Formula, Symmetry, Functional, Splitting of the top two valence bands [eV]
Ti2Ir2BiSb, Pm, r2SCAN meta-GGA, 0.00
monoclinic Rb2ZnPd2O6, "C2/m, #12", r2SCAN meta-GGA, 0.00
trigonal SrTiTeO6, "P312, #149", r2SCAN meta-GGA, 0.18
Cs3Na2I3Cl2, I4/mmm, r2SCAN+rVV10, 0.00
monoclinic Cs2Hg3F8, "C2/m, #12", r2SCAN meta-GGA, 0.20
monoclinic CH3OSCl, "P21/c, #14", r2SCAN+rVV10, 0.07
Tl2GaPaCl8, P2/m, r2SCAN+rVV10, 0.42
BaLa7Mg5Nb3O24, Cm, r2SCAN meta-GGA, 0.10
monoclinic C4H10CaN2O10, "C2/c, #15", r2SCAN+rVV10, 0.00
monoclinic Cs2NbSeS2, "C2/m, #12", r2SCAN+rVV10, 1.42
orthorhombic Ba2CdSe3, "Pnma, #62", r2SCAN+rVV10, 0.00
α-LaSc3(BO3)4, -, r2SCAN meta-GGA, 0.00